We ran PET-OMat-S (machine-learned potential) on LuFeNiB2C in #119 and found that its cell volume V is 128.1 Å³ and its number of atoms in the cell is 12.
We ran r²SCAN on Y2SiS in Cmcm and found that its unit-cell volume is 344.5 Å³ and its number of formula units Z is 4.
When RbLiGa2S4 in #82 is calculated with GGA-PBEsol, the unit cell volume (16 atoms) is 371.8 Å³.
When Fe2NbIn in #156 is calculated with r2SCAN+rVV10, the cell volume (20 atoms) is 330.2 Å³.
When Ta5VIrSb in #25 is calculated with SevenNet-l3i5 (machine-learned potential), the unit cell volume is 140.3 Å³, the number of atoms in the cell is 8 and the volume per atom is 17.53 Å³.
We ran WC on Al3BP4 in #215 and found that its unit cell volume (8 atoms) is 144.0 Å³.
We ran MACE-MPA-0 (machine-learned potential) on Pb2SnSSe2 in #107 and found that its volume of the conventional unit cell is 341.2 Å³ and its number of formula units Z is 2.
We ran r2SCAN+rVV10 on LiBe2(BO3)F2 in #1 and found that its unit cell volume is 340.2 Å³, its number of formula units Z is 4 and its volume per atom is 9.450 Å³.